When BaPdGa (P4/nmm) is calculated with r2SCAN, the unit cell volume (6 atoms) is 170.0 Å³.

We ran rVV10 on C7H5IO2 (P21) and found that its unit cell volume (30 atoms) is 350.6 Å³ and its volume per atom is 11.69 Å³.

When ScYN<sub>2</sub> (Cmmm) is calculated with PET-OMAD-S (machine-learned potential), the unit cell volume (Z = 6) is 306.7 Å³.

We ran HSE12 on Ag<sub>7</sub>Sn (Fm-3m) and found that its unit cell volume is 584.9 Å³ and its number of atoms in the cell is 32.

When TiGeSi (Cmcm) is calculated with r2SCAN, the unit cell volume (Z = 4) is 182.0 Å³.

When La<sub>2</sub>S<sub>3</sub> (R-3c) is calculated with r²SCAN+rVV10, the unit cell volume (hexagonal axes) is 881.7 Å³, the number of formula units Z is 6 and the volume per atom is 29.39 Å³.

We ran PET-OMAD-S (machine-learned potential) on Ti<sub>3</sub>Al<sub>7</sub> (C2/m) and found that its unit cell volume (20 atoms) is 310.4 Å³.

When NbAg<sub>5</sub> (P4/mmm) is calculated with PBEsol, the unit cell volume (Z = 1) is 100.0 Å³.